Computed values

At the r²SCAN level, ZrGa2Al3 [C2/c] shows an average volume per atom of 16.9 Å^3/atom.
According to r²SCAN, SnGa$_2$MgN$_4$ [I-42m, tetragonal] (at T = 300 K) has a κ$_{ph}$ ∥ a of 68 W/m-K, a κ$_{ph}$ ∥ b of 68 W/m-K and a lattice part of the thermal conductivity along c of 70 W/m-K.
At the r²SCAN+rVV10 level, VOF3 [Pc] (at 300 K) shows a 3rd-order/2nd-order force ratio in percent for thermal displacements with classical statistics of 15, a four-phonon share of heat-carrying phonon scattering in per cent of 25 and a coherences' conductivity κ$_C$ as a percentage of total lattice thermal conductivity of 19.
According to r²SCAN, an ordered Zr$_{0.25}$Ti$_{0.75}$(10-10) slab [P6/mmm, hexagonal] has an E$_{surf}$ of 2.05 J/m².
According to HSE, the V$_{S}$-V$_{S}$ complex in tungstenite (WS$_2$) [P6$_3$/mmc, hexagonal] (remark: v_S–v_S(-2) has its parts in two layers) has a pairing energy for (V$_{S}$-V$_{S}$)$^{2-}$ from V$_{S}^{-}$ + V$_{S}^{-}$ (isolated defects minus complex) of -0.06 eV.
At the r²SCAN+U+rVV10 level, WTlCs$_2$Cl$_6$ [Fm-3m, cubic] shows a minimum W–Cl interatomic distance of 2.46 angstrom, a minimum Tl–Cl interatomic distance of 2.98 angstrom and a minimum Cs–Cl interatomic distance of 3.85 angstrom.
According to r²SCAN+rVV10, YSbSe$_3$ [P2$_1$/m, monoclinic] has an intralayer electron effective mass of 0.38 m₀, an electron DOS mass m$_{de}$ of 1.2 m₀, a N$_C$ (300 K) of 3.4e+19 cm⁻³, a CB1–CB2 separation of 0.34 eV, a hole mass of 0.69 m₀ and an in-plane effective mass of holes of 0.66 m₀.
At the HSE level, Ru$_2$MgLa$_2$Sr$_4$O$_{12}$ [P4/nmm, tetragonal] shows a calculated E$_{gap}$ of 0.00 eV.
According to r²SCAN, Sc4InSbN2 [P-6m2] has a minimum Sc–N interatomic distance of 2.23 angstrom, a minimum Sc–Sb interatomic distance of 3.02 angstrom and a minimum Sc–In interatomic distance of 3.13 angstrom.
At the r²SCAN level, Au$_3$La$_2$Ge [Pmm2, orthorhombic] shows a perceptual lightness L* of 74, a colour parameter a* of 1, a CIE b* of 4 and a CIE 1976 a,b chroma of 5.
According to HSE, the point defect N$_{O}$ in K$_2$Si$_2$O$_5$ [Cc, monoclinic] (site at 0.18 0.17 0.32, multiplicity 4, Wyckoff letter a) has an E(0/-) - E$_{VBM}$ of 2.34 eV and an E$_{CBM}$ - E(0/-) of 3.83 eV.
At the r²SCAN level, CdPb$_3$S$_2$Se$_2$ [R3m, rhombohedral] (+1.2% [11-20]/[1-100] shear strain) shows a softest optical mode frequency at q = 0 (negative if unstable) of 35.58 cm^-1.